Calculated properties

| compound | symmetry | system | method | remark | result |
|---|---|---|---|---|---|
| bismuth magnesium titanate (Bi2MgTiO6) | #14 | - | HSE06 | - | optical dielectric constant 6.03; minimum optical phonon frequency at q = 0 -59 cm⁻¹; highest zone-centre vibrational frequency including the LO shift 677 cm⁻¹ |
| MgV4AlC2 | #187 | - | MACE-MPA-0 (machine-learned potential) | - | ΔHf -0.41 eV per atom |
| Sr3LaCr2O8 | #38 | - | r2SCAN+U | - | E above hull 0.0 meV/atom; mass per unit volume 5.75 g/cm3 |
| CuIn2PSe2(100) surface | #119 | CuIn2PSe2 termination above CuIn2PSe2 | r2SCAN+rVV10 | - | shift of the outer Se atoms toward the vacuum, relative to the slab midplane 0.22 Å; shift of the outer Cu atoms toward the vacuum, relative to the slab midplane -0.51 Å; shift of the outer P atoms toward the vacuum, relative to the slab midplane 0.23 Å |
| La3Ni2Au2 | #12 | - | r2SCAN | - | elastic stiffness constant C11 105 GPa; elastic stiffness constant C12 56.4 GPa; elastic stiffness constant C13 66.3 GPa; elastic stiffness constant C22 90.4 GPa; elastic stiffness constant C23 61.3 GPa; elastic stiffness constant C33 99.0 GPa |
| Ru2Ge | #62 | - | r2SCAN | - | nearest-neighbour Ru–Ge distance 2.50 Å |
| ScCN2F | #63 | - | HSE06 | - | theoretical lowest direct band-gap energy E_dir 3.140 eV |
| Cr(Se2O5)(HSeO3) | #62 | - | r2SCAN+U shifted to the HSE06 gap | - | long-wavelength refractive index 1.82; optical dielectric constant 3.31; optical constant n at 589 nm 1.85; zero-frequency electronic birefringence Δn(0) 0.096; optical birefringence at 589 nm 0.106; Abbe number (νd) 34 |
| BaNiPtGe2 | #119 | - | r2SCAN | - | electric field gradient Vzz at Ba -8.17 ×10²¹ V/m²; barium electric field gradient (EFG) asymmetry parameter 0.00; magnitude of the Ba quadrupole coupling constant 46.6 MHz; frequency of the uppermost Ba NQR line 23.3 MHz; electric field gradient Vzz at Ge 6.58 ×10²¹ V/m²; germanium electric field gradient (EFG) asymmetry parameter 0.10 |
| half-Heusler MgAuSn | - | - | PBEsol with spin–orbit coupling | - | ħω_ph at 50% of cumulative ρ(77 K) 10 meV |
| B33 ZrAl | - | - | r2SCAN | - | atomic volume 19.6 Å3/atom |
| SiAsTe3 | #148 | - | HSE06 with spin–orbit coupling | - | Seebeck coefficient S of the undoped material at 600 K -378 μV K⁻¹; Seebeck coefficient S of the undoped material at 900 K -166 μV K⁻¹ |
| SnO2 (110) covered by AlB2 (10-12), coincidence cell 2 | - | - | r2SCAN+rVV10 | - | smallest cross-interface atomic separation 1.78 Å; interface dipole potential step ΔV -1.86 eV |
| La2RuAu | #10 | - | r2SCAN | - | CIELAB lightness L* 80; color coordinate a* 1; CIELAB b* 3; C*ab 3 |
| Gd2ZrO5 | #63 | - | r2SCAN | - | average linear TEC at T = 1000 K 5.7 ppm/°C; average linear TEC at T = 1300 K 5.8 ppm/°C |
| aluminum nitride (AlN) | - | substitutional Y on the Al site neighboring substitutional Be on the Al site | PBE0 | the host may rearrange around Be_Al–Y_Al(+1) | binding energy Eb ((Be_Al-Y_Al)^{•} formed from Be_Al^{×} + Y_Al^{•}, positive = bound) 0.49 eV |
| Fr2NaEuCl6 | #225 | - | r2SCAN+rVV10 shifted to the HSE06 gap | - | coefficient of direct absorption for 589 nm light 0.00 per μm; η_max of an ideal 0.5 μm thick solar cell (direct transitions only) 10.3 % |
| glassy Si0.91Sr0.09O1.91 | - | - | r2SCAN+rVV10 | a learned potential made the glass | vibrational specific heat (harmonic, T = 100 K) 0.256 J/g·K; vibrational specific heat (harmonic, T = 150 K) 0.394 J/g·K; vibrational specific heat (harmonic, T = 200 K) 0.509 J/g·K; vibrational specific heat (harmonic, T = 250 K) 0.605 J/g·K; vibrational specific heat (harmonic, T = 300 K) 0.686 J/g·K; vibrational specific heat (harmonic, T = 400 K) 0.811 J/g·K |
| ScFeGa5 | #123 | - | r2SCAN+rVV10 | - | average DOS within approximately ±0.2 eV of the Fermi level 0.424 states/eV per atom |
| W3Mo8 | #12 | - | r2SCAN | - | density of states at the Fermi level 0.50 per eV per atom |
| LaCu4Al2 | #139 | - | r2SCAN | - | lanthanum 5d density of states at the Fermi energy per eV per lanthanum atom 0.77; lanthanum 4f density of states at the Fermi energy per eV per lanthanum atom 0.083; copper 3d density of states at the Fermi energy per eV per copper atom 0.10; aluminum 3p density of states at the Fermi energy per eV per aluminum atom 0.42 |
| NiCuZn2 | #65 | - | r2SCAN | - | density of states at the Fermi level 0.42 per eV per atom |
| rock-salt strontium polonide | - | - | r2SCAN+rVV10 | - | one-dimensional rms displacement of Sr atoms at 298 K 0.117 Å; one-dimensional rms displacement of Po atoms at 298 K 0.112 Å |
| Cs4Ca3PuCl12 | Im-3m | - | r2SCAN+rVV10 shifted to the HSE06 gap | - | long-wavelength refractive index 1.72; optical dielectric constant 2.95; optical constant n at 589 nm 1.75; threshold energy for direct absorption of 1 per micrometer 1.77 eV; theoretical onset–gap separation (E_onset − E_gap) 0.03 eV; threshold energy for direct absorption of 10 per micrometer 7.55 eV |